DFT results

Within r2SCAN + spin-orbit coupling, Hf4Fe7Si6 (space group No. 229) is found to have a Hf orbital moment for magnetization along the a axis of -0.004 Bohr magnetons.
Within HSE06, Zr3Ru3GeSi2 (space group No. 189) (remark: doubtful: it includes the strain energy of another functional's geometry) is found to have a ΔEf of -1.01 eV/atom.